Computed values

Compound	Space group	Functional	Remark	Result
InBC	P$\bar{6}$m2	MACE-MPA-0 (machine-learned potential)	doubtful: it relaxed to a cell whose proportions differ from the given one's by over 8%	volume of the unit cell 43.37 Å³; number of atoms in the cell 3
HfWSi	Pnma	GGA-PBEsol	-	volume of the unit cell (12 atoms) 195.2 Å³; volume per atom 16.27 Å³
Cr$_3$Te$_4$	R$\bar{3}$	MS1	-	volume of the unit cell (hexagonal axes, Z = 6) 937.5 Å³
Zr$_2$RuVN$_4$	P3m1	MS-B86bl	-	volume of the unit cell (Z = 1) 86.58 Å³; volume per atom 10.82 Å³
Th3MnSb4N2	P4/nmm	r²SCAN	-	volume of the unit cell 490.4 Å³; number of atoms in the cell 20
Y3Ni4Si4	Immm	GGA-PBEsol	-	volume of the unit cell 341.4 Å³; number of formula units Z 2
KTlSn2Br6	R3	PET-OMat-S (machine-learned potential)	-	volume of the unit cell (hexagonal axes) 1188 Å³; number of atoms in the cell 30
Ta$_3$NbN$_5$	Cm	PET-MAD-S 1.6 (machine-learned potential)	-	volume of the unit cell (18 atoms) 202.3 Å³
AlSb	F-43m	MACE-MPA-0 (machine-learned potential)	-	volume of the unit cell (Z = 4) 239.3 Å³
cadmium indium selenide	Aem2	PW91	-	volume of the unit cell (28 atoms) 833.2 Å³
Cs2LiSbCl6	No. 225	LDA	-	volume of the unit cell 1053 Å³; number of atoms in the cell 40
CuInO2	P3m1	LDA	-	volume of the unit cell 52.89 Å³; number of atoms in the cell 4
Mg4Sn3GeAs8	P1	HSE	-	volume of the unit cell (16 atoms) 429.6 Å³
Fe$_3$Co$_2$Pt	Cmmm	SevenNet-l3i5 (machine-learned potential)	-	volume of the unit cell 145.6 Å³; number of formula units Z 2
Ru$_5$Rh$_7$	Cmmm	r²SCAN	-	volume of the unit cell 327.1 Å³; number of atoms in the cell 24
CoZnOS	P3m1	GGA-PBEsol	-	volume of the unit cell 58.43 Å³; number of atoms in the cell 4; volume per atom 14.61 Å³